{"formula": "C4H6FN3Zn", "sg": "I-42d, No. 122", "xc": "r2SCAN+rVV10 shifted to the HSE06 gap", "ordinary refractive index at 589 nm": 1.65, "refractive index n in the crystallographic c direction at λ = 589 nm": 1.67}
{"formula": "Zn2SeO", "sg": "P-4m2", "xc": "PBEsol+U+D4", "K0 [GPa]": 97}
{"formula": "ZrPt2Au", "sg": "I4/mmm", "xc": "DFT-r2SCAN", "per-atom electron population of the occupied Zr(4d) states": 3.0, "mean energy of the filled zirconium 4d states measured from the Fermi level [eV]": -3.44, "per-atom electron population of the occupied Pt(5d) states": 9.0, "mean energy of the filled platinum 5d states measured from the Fermi level [eV]": -3.51, "per-atom electron population of the occupied Au(5d) states": 9.6, "mean energy of the filled gold 5d states measured from the Fermi level [eV]": -5.24}
{"formula": "Cl1 I1 Pb1", "sg": "P3m1, No. 156", "case": "lattice fixed to that of CaClI", "xc": "rVV10", "lowest optical phonon frequency at Γ (imaginary shown as negative) [cm^-1]": 73.06}
{"formula": "As1 Cd1 Sb1", "sg": "P3m1, No. 156", "xc": "DFT-PBEsol", "remark": "without LO-TO splitting", "maximum zone-center phonon frequency (no LO-TO splitting) [cm^-1]": 167}
{"formula": "intermetallic LiSrBi", "sg": "Pnma, No. 62", "case": "evaluated at temperature T = 600 K", "xc": "r2SCAN+rVV10", "phonon thermal conductivity along the a axis [W m-1 K-1]": 1.2, "lattice thermal conductivity along the b axis [W m-1 K-1]": 1.4, "κph ∥ c [W m-1 K-1]": 0.91}
{"formula": "magnesium zirconium tin carbide MgZr4SnC2", "sg": "P-6m2, No. 187", "xc": "DFT-r2SCAN", "Re(ε) at 633 nm": -1.2, "dielectric loss factor ε″ at 633 nm wavelength": 14}
{"formula": "Cd1 Cs1 F6 Rb1 Zn1", "sg": "F-43m, No. 216", "xc": "PET-MAD-S 1.6 (machine-learned potential)", "K0 [GPa]": 70}